[r2SCAN] ZrVAg (P4/nmm): formation energy per atom = 0.00 eV per atom
[r2SCAN] monoclinic In2MnHf2S6 (C2/m, no. 12) (remark: doubtful: it includes the strain energy of another functional's geometry): formation energy per atom = -1.28 eV per atom
[r2SCAN] Ba2AmIrO6 (Fm-3m): formation energy per atom = -2.48 eV per atom
[HSE06] orthorhombic TiNbRh6In4 (Cmmm, no. 65): formation energy per atom = -0.71 eV per atom
[rVV10] MgMoO4 (I41/amd): formation energy per atom = -2.42 eV per atom; vs observed: MgMoO4 (C2/m): formation enthalpy = -329.9 kcal/mol (298 K)
[r²SCAN+D3(BJ)-ATM] tetragonal Zr2Ag3 (I4/mmm, no. 139): formation energy per atom = 0.00 eV per atom
[r2SCAN] monoclinic LaBO3 (Cc, no. 9): formation energy per atom = -3.30 eV per atom
[r²SCAN+rVV10] tetragonal MnPt2PdCo2 (P4mm, no. 99) (remark: doubtful): formation energy per atom = -0.16 eV per atom
[r2SCAN] rhombohedral MgMnTi2O6 (R3, no. 146): formation energy per atom = -3.05 eV per atom
[PET-MAD-S 1.6 (machine-learned potential)] monoclinic SrCa2PbTe3Se (Pm, no. 6): formation energy per atom = -1.66 eV per atom
[r²SCAN+U] monoclinic NaAl2WO6 (C2/c, no. 15): formation energy per atom = -2.73 eV per atom
[r2SCAN] tetragonal Rh2MnAl (P4/mmm, no. 123): formation energy per atom = -0.83 eV per atom